Simulation summary

Formula & Symmetry & Functional & Result \\
\hline
tetragonal SmVO$_4$ & I4$_1$/amd, tetragonal & r2SCAN & unit cell volume 336.7 Å³; number of atoms in the cell 24 \\
AgSbO$_3$ & C2/m, monoclinic & r²SCAN+D4 & unit cell volume 279.2 Å³; number of atoms in the cell 20 \\
CdHSI & Pmn2$_1$, orthorhombic & rev-vdW-DF2 & unit cell volume 189.9 Å³; number of formula units Z 2 \\
Zn$_2$PBr & R3m, rhombohedral & LDA & unit cell volume (hexagonal axes) 266.1 Å³; number of atoms in the cell 12 \\
Ge3SiC4 & P-6m2 & r²SCAN+rVV10 & unit cell volume 120.8 Å³; number of atoms in the cell 8; volume per atom 15.10 Å³ \\
Ba5Co5O13F & Cc & r²SCAN+U & unit cell volume 1373 Å³; number of formula units Z 4; volume per atom 14.30 Å³ \\
intermetallic Ta$_3$Co$_8$Al & C2/m, monoclinic & MACE-MPA-0 (machine-learned potential) & unit cell volume (24 atoms) 297.4 Å³ \\
TlOI & Pmmn, orthorhombic & r²SCAN+D3(BJ) & unit cell volume 156.1 Å³; number of atoms in the cell 6 \\
thorium tantalum oxide (ThTa$_2$O$_7$) & C2/m, monoclinic & r2SCAN & unit cell volume 500.0 Å³; number of formula units Z 4 \\
Al$_2$NP & P3m1, trigonal & LDA & unit cell volume (Z = 1) 58.33 Å³ \\
Sr4Hf5N9 & P21/m & r2SCAN & unit cell volume (Z = 2) 505.1 Å³ \\
intermetallic Mg$_3$AuCu$_2$ & P$\bar{3}$m1, trigonal & AM05 & unit cell volume 94.64 Å³; number of atoms in the cell 6 \\
NaHgN$_3$O$_6$ & R3, rhombohedral & BEEF-vdW & unit cell volume (hexagonal axes, 33 atoms) 536.1 Å³ \\
intermetallic WCo$_3$PtNi$_3$ & P$\bar{4}$m2, tetragonal & CHGNet 0.3.0 (machine-learned potential) & unit cell volume 95.36 Å³; number of formula units Z 1; volume per atom 11.92 Å³ \\
PbZn$_3$Se$_2$Te$_2$ & R3m, rhombohedral & HSEsol & unit cell volume (hexagonal axes, 24 atoms) 675.7 Å³ \\
strontium silver palladium germanide (SrAgPdGe$_2$) & I$\bar{4}$m2, tetragonal & r2SCAN & unit cell volume (Z = 2) 205.5 Å³; volume per atom 20.55 Å³ \\